Calculated properties

compound; symmetry; system; method; formation energy from the elements [eV atom⁻¹]
SrMo0.25Cr0.75O4; I41/a; random alloy; r²SCAN; -2.59